KRbIn2As2O (Cm) by GGA-PBEsol => transverse speed of sound in a polycrystal 1.916 km/s, elastic Debye temperature 212.8 K
Ta10CoRh (I4/mmm) by PET-OMat-S (machine-learned potential) => transverse speed of sound in a polycrystal 1.804 km/s, elastic Debye temperature 234.6 K